Calculated properties

Calculations on CoSi (cobalt monosilicide) [P2_1/c, #14] with r²SCAN yield a unit cell volume (8 atoms) of 84.40 Å³.

Calculations on Mg3 S4 Zn1 [Pm-3m, #221] with PBEsol+D3(BJ) yield a unit cell volume of 130.9 Å³, a number of formula units Z of 1 and a volume per atom of 16.37 Å³.

Calculations on MnZrO3 [R-3] with rigid-ion Morse (force field) yield a unit cell volume (hexagonal axes) of 380.7 Å³ and a number of formula units Z of 6.

With HSEsol, we obtain for BSb [F-43m] a conventional cell volume of 140.3 Å³, a number of atoms in the cell of 8 and a volume per atom of 17.54 Å³.

With BEEF-vdW, we obtain for chalcopyrite zinc tin antimonide a unit cell volume of 536.4 Å³, a number of atoms in the cell of 16 and a volume per atom of 33.53 Å³.

With PET-OMAD-S (machine-learned potential), we obtain for GaAl2As3 [Immm] a conventional cell volume of 219.4 Å³, a number of formula units Z of 2 and a volume per atom of 18.28 Å³.

With r²SCAN, we obtain for Pb2ZrHfO6 [R3m] a cell volume (hexagonal axes) of 437.0 Å³ and a number of formula units Z of 3.

Calculations on S3 Se2 Zn5 [I-4m2, #119] with Stillinger-Weber (force field) yield a unit cell volume of 420.5 Å³ and a number of formula units Z of 2.

With r²SCAN, we obtain for Be2 C2 W1 [P6_3/mmc, #194] a unit cell volume (Z = 6) of 243.3 Å³.

With r²SCAN+rVV10, we obtain for Au1 Te4 Y5 [I4/m, #87] a volume of the unit cell (Z = 2) of 571.2 Å³ and a volume per atom of 28.56 Å³.

With GGA-PBE, we obtain for Cd1 Hg1 Te2 [R3m, #160] a volume of the conventional unit cell (hexagonal axes) of 438.8 Å³ and a number of formula units Z of 3.

With SevenNet-0+D3(BJ) (machine-learned potential), we obtain for CdZrTa2O8 [Cm] a conventional cell volume (24 atoms) of 315.1 Å³.

With GGA-PBE, we obtain for Ruddlesden–Popper Cs2PbI2Cl2 a unit cell volume of 646.9 Å³, a number of formula units Z of 2 and a volume per atom of 46.21 Å³.

Calculations on Ag2 Ca1 Pb2 Sc1 [P-3m1, #164] with r²SCAN+rVV10 yield a cell volume of 143.7 Å³ and a number of atoms in the cell of 6.

With r²SCAN+D3(BJ)-ATM, we obtain for Al1 K1 O4 Si1 [I-4, #82] a unit cell volume of 212.8 Å³ and a number of formula units Z of 2.

With MACE-MPA-0 (machine-learned potential), we obtain for Co1 O6 Sr2 V1 [P4/mmm, #123] a volume of the unit cell of 118.9 Å³ and a number of formula units Z of 1.

With r²SCAN, we obtain for Sc1 Se3 Y2 [Immm, #71] a cell volume of 273.1 Å³ and a number of atoms in the cell of 12.

With HSE06, we obtain for In2 O4 Pb1 [Fd-3m, #227] a volume of the unit cell (Z = 8) of 853.7 Å³.

Calculations on Si7 Sn1 [Amm2, #38] with r²SCAN yield a unit-cell volume (16 atoms) of 347.7 Å³ and a volume per atom of 21.73 Å³.

With EAM (force field), we obtain for Co1 Cu1 [Pmm2, #25] a unit cell volume of 68.71 Å³ and a number of formula units Z of 3.

Calculations on rock-salt SrO [Fm-3m] with vdW-DF3-opt2 yield a cell volume of 136.3 Å³ and a number of atoms in the cell of 8.

Calculations on ZrAl2 (zirconium dialuminide) [P6/mmm, #191] with r²SCAN yield a unit cell volume (3 atoms) of 53.73 Å³.

Calculations on Rb2NaCrF5 [P4/mmm] with HSE06 yield a unit cell volume of 160.4 Å³ and a number of formula units Z of 1.

Calculations on In2AlN2As [P3m1] with LDA yield a unit cell volume of 100.1 Å³ and a number of formula units Z of 1.